Simulation summary

β-gallium oxide, complex of a substitutional C impurity at the O site and a substitutional Li impurity at the Ga site by DFT-HSE06 (remark: C_O–Li_Ga(+4) has rearranged away from the named sites) => metastable (+3/+4) transition level above the valence band 3.25 eV, metastable (+3/+4) transition level below the conduction band 0.94 eV
beta-silicon nitride [P6_3/m], complex of a substitutional Ge impurity at the Si site and antisite Si on the N sublattice by DFT-r2SCAN (remark: Ge_Si–Si_N can rearrange into a lower defect) => metastable (-2/-1) double acceptor level above the valence band 5.09 eV
HfZrO4 [Pc], La on Zr's site next to Sc on Hf's site, an ordered alloy by DFT-HSE06 => metastable (-1/0) acceptor level above the valence band 1.51 eV, metastable (-1/0) acceptor level below the conduction band 4.07 eV, metastable (-2/-1) double acceptor level above the valence band 1.04 eV, metastable (-2/-1) double acceptor level below the conduction band 4.54 eV
alpha-quartz germanium dioxide, complex of a substitutional F impurity at the O site and a substitutional F impurity at the O site by DFT-HSE06 => metastable (+1/+2) double donor level above the valence band 3.75 eV, metastable (+1/+2) double donor level below the conduction band 1.71 eV, metastable (0/+1) donor level above the valence band 2.53 eV, metastable (0/+1) donor level below the conduction band 2.94 eV, metastable (-2/-1) double acceptor level above the valence band 4.96 eV, metastable (-2/-1) double acceptor level below the conduction band 0.51 eV
cadmium telluride, complex of a substitutional In impurity at the Cd site and a vacancy on the Cd sublattice by DFT-HSE06 => metastable (0/+1) donor level above the valence band 0.44 eV, metastable (0/+1) donor level below the conduction band 1.08 eV, metastable (-1/0) acceptor level above the valence band 0.21 eV, metastable (-1/0) acceptor level below the conduction band 1.30 eV
indium phosphide, complex of a substitutional Cd impurity at the In site and a vacancy on the P sublattice by DFT-r2SCAN => metastable (+1/+2) double donor level above the valence band 0.38 eV, metastable (0/+1) donor level above the valence band 0.00 eV
monoclinic HfO2 [P21/c], La on Hf's site next to Y on Hf's site by DFT-HSE06 (remark: the host may rearrange around La_Hf–Y_Hf(0)) => metastable (-1/0) acceptor level above the valence band 1.31 eV, metastable (-1/0) acceptor level below the conduction band 4.37 eV
silicon, complex of substitutional As and interstitial Si by DFT-r2SCAN => metastable (+2/+3) triple donor level above the valence band -0.01 eV, metastable (+1/+2) double donor level above the valence band -0.06 eV
rutile tin dioxide, complex of a substitutional Zn impurity at the Sn site and a substitutional Zn impurity at the Sn site by DFT-HSE06 (remark: the host may rearrange around Zn_Sn–Zn_Sn(+2)) => metastable (+1/+2) double donor level above the valence band 0.28 eV, metastable (+1/+2) double donor level below the conduction band 2.57 eV
MgO [Fm-3m], vacancy of O next to interstitial H by DFT-HSE06 => metastable (+2/+3) triple donor level above the valence band 2.21 eV, metastable (+2/+3) triple donor level below the conduction band 4.33 eV
cubic Sc2O3 [Ia-3], F on O's site next to Mg on Sc's site by PBE0 => metastable (-1/0) acceptor level above the valence band 6.00 eV